Calculated properties

Task: estimate the r²SCAN result for RbMg(SO4)2 (P-3).
Answer: total magnetic moment 1.00 μB/formula unit

Task: estimate the optB86b-vdW result for rhombohedral Si2Se3 (No. 148).
Answer: total magnetic moment 0.00 μB/formula unit

Task: estimate the PBEsol result for rhombohedral TlFeF6 (No. 148) (remark: other calculations of this phase find no net moment).
Answer: total magnetic moment 5.00 μB/formula unit

Q: What does r²SCAN+U give for cubic Rb2LaPuO6 (No. 225)?
A: The total magnetic moment is 0.00 μB/formula unit.

Task: estimate the r²SCAN+rVV10 result for MgAuIn (P-62m).
Answer: total magnetic moment 0.00 μB/formula unit

Task: estimate the r²SCAN result for rhombohedral Ba2ZnTeO6 (No. 166).
Answer: total magnetic moment 0.00 μB/formula unit

Q: What does r²SCAN+U give for tetragonal Ni(NO3)2 (No. 88)?
A: The total magnetic moment is 0.00 μB/formula unit.

Task: estimate the OFR2 result for ReAgF6 (R-3).
Answer: total magnetic moment 2.0 μB/formula unit

Task: estimate the PBEsol result for NaRe2O6 (Fm-3m).
Answer: total magnetic moment 0.00 μB/formula unit

Task: estimate the r²SCAN result for orthorhombic YbCN2 (No. 62).
Answer: total magnetic moment 0.00 μB/formula unit

Q: What does TPSS give for trigonal Co2NiPd3 (No. 156) (remark: another spin order may be lower)?
A: The total magnetic moment is 5.44 μB/formula unit.

Q: What does PBEsol give for cubic MnTe2 (No. 205) (remark: other calculations of this phase find no net moment)?
A: The total magnetic moment is 1.07 μB/formula unit.

Q: What does PBEsol give for orthorhombic Fe2TlTe3 (No. 63) (remark: another spin order may be lower)?
A: The total magnetic moment is 3.47 μB/formula unit.

Q: What does optB86b-vdW give for rhombohedral SrAg4Bi2 (No. 166)?
A: The total magnetic moment is 0.00 μB/formula unit.

Task: estimate the r²SCAN result for monoclinic Ba2AgReO6 (No. 12).
Answer: total magnetic moment 0.00 μB/formula unit

Q: What does PBE give for trigonal VPtS2Se2 (No. 164) (remark: another spin order may be lower)?
A: The total magnetic moment is 1.26 μB/formula unit.

Task: estimate the r²SCAN+rVV10 result for rhombohedral Cs9Ag3Sb2I6 (No. 166).
Answer: total magnetic moment 0.00 μB/formula unit

Task: estimate the r²SCAN+U result for rhombohedral Cr2O3 (No. 155).
Answer: total magnetic moment 0.00 μB/formula unit

Q: What does r²SCAN give for tetragonal MnRh2ZnSb (No. 129) (remark: the magnetic order is undecided)?
A: The total magnetic moment is 4.61 μB/formula unit.

Task: estimate the HSEsol result for orthorhombic SrZn(CN2)2 (No. 68).
Answer: total magnetic moment 0.00 μB/formula unit

Q: What does r²SCAN+U give for CoPtO2 delafossite?
A: The total magnetic moment is 0.00 μB/formula unit.

Q: What does r²SCAN give for orthorhombic FeCoP2 (No. 26)?
A: The total magnetic moment is 1.0 μB/formula unit.

Task: estimate the r²SCAN result for orthorhombic SrWSiN4 (No. 29).
Answer: total magnetic moment 0.00 μB/formula unit

Q: What does rSCAN give for NiAs-type CrAs (P63/mmc) (remark: other calculations of this phase find no net moment)?
A: The total magnetic moment is 2.73 μB/formula unit.